{"compound": "DyCuPb", "space_group": "F-43m, #216", "method": "DFT-PBEsol", "density [g/cm³]": 10.49, "mean distance to the nearest neighbour [Å]": 2.813, "lattice constant a [Å]": 6.497, "mean distance from the Cu site to its 8 nearest neighbours [Å]": 2.813}
{"compound": "Zr2Pt2GaBi", "space_group": "I-42d, #122", "method": "DFT-r2SCAN", "elastic constant (C11) [GPa]": 202, "elastic constant (C12) [GPa]": 105, "elastic constant (C13) [GPa]": 103, "elastic constant (C33) [GPa]": 201, "elastic constant (C44) [GPa]": 66.7, "elastic constant (C66) [GPa]": 66.7}
{"compound": "zinc hexafluorostannate(01-12)", "space_group": "R-3, #148", "system": "half a layer of F termination above 2 F and ZnSn", "method": "DFT-r2SCAN", "filled surface states above valence top [eV]": 0.25, "tensile surface stress averaged over directions [N/m]": 0.3}
{"compound": "Na6ZnF8", "space_group": "Fm-3m, #225", "method": "DFT-r2SCAN", "field gradient Vzz (Na) [×10²¹ V/m²]": 0.56, "field gradient's asymmetry (Na)": 0.59, "quadrupole coupling size (Na) [MHz]": 1.40, "highest NQR line (Na) [MHz]": 0.737, "field gradient Vzz (Zn) [×10²¹ V/m²]": 0.00}
{"compound": "CuGaGeTe4", "space_group": "I-4, #82", "method": "r2SCAN+rVV10 and r2SCAN", "mean longitudinal polar phonon [meV]": 20}
{"compound": "La6TeBr8", "space_group": "R-3, #148", "method": "r2SCAN+rVV10", "permittivity at 633 nm (ε1)": -2.2, "permittivity at 633 nm (ε2)": 9.8}
{"compound": "BaRh2B2", "space_group": "Fddd, #70", "method": "DFT-r2SCAN", "electrons per atom (filled shells, Ba 5p)": 5.9, "band centre from the Fermi level (filled shells, Ba 5p) [eV]": -13.26, "electrons per atom (filled shells, Rh 4d)": 8.2, "band centre from the Fermi level (filled shells, Rh 4d) [eV]": -3.36, "electrons per atom (filled shells, B 2p)": 2.4, "band centre from the Fermi level (filled shells, B 2p) [eV]": -3.51}
{"compound": "ordered LiCl0.75Br0.25", "space_group": "Pm-3m, #221", "system": "Hg dopant on a Li site (next to 6 Cl), 1 out of 16", "method": "DFT-PBEsol", "net spin moment of the cell [μB]": 1, "largest spin moment on one atom [μB]": 0.353}
{"compound": "CaFe5O7", "space_group": "P21/m, #11", "method": "DFT-HSE06", "sizes of the largest moments within atomic spheres (Fe) [μB]": 4.01, "sizes of the largest moments within atomic spheres (O) [μB]": 0.16}
{"compound": "F", "space_group": "Fmmm", "system": "at 2 GPa", "method": "vdW-DF3-opt2", "lowest optical phonon at the zone centre (negative if imaginary) [cm⁻¹]": -63.58}
{"compound": "K3CeU3S8", "space_group": "R-3m", "method": "r2SCAN+rVV10", "spin polarisation of current [%]": 100}
{"compound": "Ni2Mo3O8", "space_group": "P63mc, #186", "method": "r2SCAN+U and HSE06", "electronic permittivity": 5.93, "ionic permittivity": 5.48, "refractive index": 2.43, "birefringence": 0.462, "reflectance below the gap": 0.174, "electronic polarisability [Å³ per formula unit]": 21.1}